DFT results

NbN on c-BN (001) was studied in r2SCAN with HSE06 band edges (remark: this method failed its lab check), where its electron Schottky barrier equals 3.61 eV and its hole Schottky barrier equals 2.17 eV.
monolayer MoSi2N4 on VS2 was studied in r2SCAN+rVV10 with HSE06 band edges (remark: this method failed a lab check: a barrier's change between two contacts, against spectra), where its electron Schottky barrier equals 1.92 eV and its hole Schottky barrier equals 0.462 eV.